Computed values

LDA run on cubic PbCd3S4 [Pm-3m] finished: isotropic Poisson ratio (VRH) = 0.298, polycrystalline longitudinal sound velocity = 4.426 km/s, isotropic aggregate VS = 2.372 km/s, Debye temperature from elastic wave velocities = 287.0 K
BLYP run on MgHg3S4 [P-43m] finished: isotropic Poisson ratio (VRH) = 0.330, polycrystalline longitudinal sound velocity = 3.396 km/s, isotropic aggregate VS = 1.709 km/s, Debye temperature from elastic wave velocities = 189.1 K
PBEsol run on cubic ZrY3O [Pm-3m] finished: isotropic Poisson ratio (VRH) = 0.294
PBEsol run on cubic PdW3 [Pm-3n] finished: isotropic Poisson ratio (VRH) = 0.344, polycrystalline longitudinal sound velocity = 4.966 km/s, isotropic aggregate VS = 2.421 km/s, Debye temperature from elastic wave velocities = 325.7 K